Computed values

formula  space group  case  functional  d_max from Al to its first coordination shell [Å]  avg. transverse strain εT [%]
AlFe₁₄Mn  Cmmm  +1% uniaxial strain along [001]  PBEsol  2.786  -0.261